| compound | symmetry | system | theory | result |
|---|---|---|---|---|
| Cd5 Se8 Sn3 | No. 166 | neutral Sn vacancy (VSn), 32-site supercell | r2SCAN meta-GGA | D(E) averaged from about 0.4 eV below to about 0.4 eV above EF 0.206 states/eV per atom |
| Ag1 Ga1 Ge2 O6 | No. 15 | - | r2SCAN meta-GGA | effective mass of electrons 0.36 m_e |